DFT results

B2 RuSi, Ru 3d5/2 core electrons by HSE (remark: The crystal has few states at the Fermi level, so the lifted electron may raise that level in the supercell, and the energy with it. In r2SCAN such crystals' lines lay up to 0.8 eV above those with the electron taken out) -> BE relative to EF 278.79 eV
Ni4SnAs3 (Imm2), Sn 3d core level, reference: white tin, in space group 141 by r²SCAN -> BE relative to EF 485.05 eV, core-level ΔEb 0.15 eV, initial-state contribution to the core-level shift 0.01 eV, relaxation contribution to the binding energy shift 0.14 eV
HfTi3N4 (Pm-3m), N 1s core level, reference: TiN, in space group 225 by r²SCAN -> BE relative to EF 397.29 eV, core-level ΔEb 0.12 eV, initial-state contribution to the core-level shift 0.04 eV, relaxation contribution to the binding energy shift 0.08 eV
BaAlGeF (P4/nmm), Al 2p3/2 core level by HSE -> BE relative to EF 73.08 eV
Y2AuSn (Amm2), Au 4f7/2 core level by HSE -> BE relative to EF 83.72 eV
Hf3Sb (I-4, #82), Hf 4f core electrons, reference: hafnium, in space group 194 by r²SCAN -> BE relative to EF 14.23 eV, core-level ΔEb 0.03 eV, initial-state contribution to the core-level shift 0.04 eV, relaxation contribution to the binding energy shift -0.01 eV
AlPd5Sc6 (Cmmm, #65), Al 2p3/2 core electrons by HSE -> BE relative to EF 71.99 eV
AlTiN2 (P4/mmm), N 1s core level, reference: TiN, in space group 225 by r²SCAN -> BE relative to EF 397.71 eV, core-level ΔEb 0.54 eV, initial-state contribution to the core-level shift 0.12 eV, relaxation contribution to the binding energy shift 0.42 eV
LaPd2Si2 (I4/mmm, #139), Pd 3d5/2 core electrons by HSE -> BE relative to EF 334.32 eV
Al5W (P6322, #182), Al 2p3/2 core electrons by HSE -> BE relative to EF 72.84 eV
B6Y (Pm-3m, #221), B 1s core electrons, reference: ZrB2, in space group 191 by r²SCAN -> BE relative to EF 187.93 eV, core-level ΔEb 0.03 eV, initial-state contribution to the core-level shift -0.14 eV, relaxation contribution to the binding energy shift 0.17 eV
rutile TaO2 (P42/mnm), O 1s core level, reference: IrO2, in space group 136 by r²SCAN -> BE relative to EF 531.18 eV, core-level ΔEb 1.18 eV, initial-state contribution to the core-level shift 0.40 eV, relaxation contribution to the binding energy shift 0.78 eV